First-principles data

LuHCl (space group R-3m, no. 166), isolated sheet, thickness of 3 layers by rVV10 => cleavage energy E_cl 0.32 J m⁻²
Li2BaSnO4 (space group I-42m) by HLE16 (remark: doubtful) => harmonic average of the effective mass of holes over crystal directions 2.279 m_e